First-principles data

Within PBEsol, AuNi2 (space group I4/mmm, No. 139) is found to have a bulk modulus of 200 GPa. Within HSE06, interstitial N in BeGeN2 (space group Pna21) is found to have an E(−1/−3) - E_VBM of 4.85 eV and an E_CBM - E(−1/−3) of 0.17 eV. Within r2SCAN, Be2AgNaF6 (space group C2/c, No. 15) is found to have a shortest Be–F bond length of 1.51 Å, a shortest Na–F bond length of 2.24 Å and a shortest Ag–F bond length of 2.39 Å. Within r2SCAN, ZnCu7Ni4 (space group P-1, No. 2) is found to have an EFG Vzz (Zn) of -2.16 ×10²¹ V/m², a (Vxx − Vyy)/Vzz at the Zn site of 0.20, an unsigned quadrupole coupling constant (QCC) of Zn of 6.38 MHz and a highest Zn NQR frequency of 1.90 MHz. Within r2SCAN, La2Cu2Zn (space group C2/c) is found to have a ratio of absorption cross-section to particle volume for a small sphere suspended in water at wavelengths of 400 to 700 nm of 23 μm²/μm³ and a ratio of absorption cross-section to particle volume for a small sphere suspended in water at wavelengths of 700 to 1350 nm of 3.7 μm²/μm³. Ru8YLa3P8 (space group P4/mmm, No. 123) was studied in r2SCAN, where its average net Bader charge per La atom equals 1.59 e, its average net Bader charge per Y atom equals 1.76 e, its average net Bader charge per Ru atom equals -0.24 e and its average net Bader charge per P atom equals -0.58 e. The (100) surface of Ag5F4Br (space group I4/m) (3.9 Å film) was studied in WC, where its CBM depth below vacuum equals 4.94 eV. TlAgSe2 (space group R-3m, No. 166) (+1.2% biaxial strain in the (11-20) plane) was studied in PBEsol, where its lowest zone-centre optic mode frequency (negative when imaginary) equals 55.01 cm-1. Within r2SCAN, PdCdAg2F6 (space group C2/m, No. 12) is found to have a convex hull distance ΔE_hull of 51 meV per atom, a cohesive energy of 3.22 eV per atom and a density ρ of 6.32 g cm⁻³. Co5PtS8 (space group F-43m) was studied in r2SCAN, where its density of states at the Fermi level equals 0.36 per eV per atom. Sn3Rh6SrAs (space group P-6m2, No. 187) (+6.75% shear strain between [11-20] and [1-100]) was studied in PET-OMAD-S (machine-learned potential), where its E(ε) − E(0) equals 14.17 meV per atom and its tangential stress equals 3.780 GPa. TaTiB4 (space group P6/mmm, No. 191) was studied in r2SCAN, where its average QTAIM atomic volume of Ti equals 8.3 Å³, its average QTAIM atomic volume of Ta equals 11.3 Å³ and its average QTAIM atomic volume of B equals 8.3 Å³. MnTl2Cl2F2 (space group I4/mmm, No. 139) was studied in r2SCAN+U+rVV10, where its TN equals 20 K, its magnetic ordering temperature in the mean-field approximation equals 51 K, its Curie-Weiss temperature θCW equals -55 K, its energy span of the magnon dispersion equals 5.3 meV and its fastest spin-wave speed equals 2.5 km s⁻¹. Within r2SCAN, beta-V2Cu2O7 (space group C2/c, No. 15) (at 300 K) is found to have a constant-volume heat capacity of 2.31 MJ/(m³ K). V2GaC(0001) (P63/mmc) with an aluminum(111) (Fm-3m) overlayer, fit 2 was studied in r2SCAN+rVV10, where its W_sep equals 4.71 J m-2, its minimum interfacial distance equals 2.71 Å and its work function of Al minus that of V2GaC equals -0.635 eV. ordered Ba0.75Sr0.25S (space group Cmmm, No. 65) was studied in r2SCAN+rVV10 and r2SCAN, where its Fröhlich coupling constant α for holes equals 2.92, its polaron binding energy for holes equals 99 meV, its hole effective mass including the polaron correction equals 1.9 mₑ and its mean energy of the longitudinal polar phonons equals 32 meV. HfPdGa5 (space group P4/mmm) was studied in r2SCAN, where its 4p-projected electron count per Ga site in the occupied bands equals 2.0 and its occupied Ga 4p band centre relative to EF equals -4.33 eV. Within PBEsol, CdHgBeSe3 (space group Imm2, No. 44) is found to have a lowest zone-centre optic mode frequency (negative when imaginary) of 24.08 cm-1. Within r2SCAN, InPd3Ba3 (space group Cmcm, No. 63) is found to have an EFG Vzz (In) of 12.2 ×10²¹ V/m², a (Vxx − Vyy)/Vzz at the In site of 0.25, an unsigned quadrupole coupling constant (QCC) of In of 228 MHz and a highest In NQR frequency of 37.7 MHz. rhombohedral TiCdO3 (at 300 K) was studied in r2SCAN, where its third- to second-order force ratio F3/F2 in percent at classical thermal displacements equals 15, its four-phonon scattering as a percentage of all scattering of heat-carrying phonons equals 8 and its wave-like tunneling share of κL in percent equals 7. Within r2SCAN, Sn4Pd3IrCa2 (space group P-4m2, No. 115) is found to have an interband contribution to ε2 at 3 eV of 5.5 and an interband contribution to ε2 at 5 eV of 6.7. Mo4W2TaTi (space group P4/mmm, No. 123) was studied in LDA, where its D(E) averaged from about 0.2 eV below to about 0.2 eV above EF equals 0.570 states/eV per atom. a (111)-oriented ordered Na5.5Li2.5Ba7N3 surface (space group F-43m, No. 216) (top layer Na, then 3 Na) was studied in r2SCAN, where its work function equals 2.67 eV. Within r2SCAN+U, V2RuO5 (space group P2/c, No. 13) is found to have a cell volume per atom of 10.4 Å³/atom.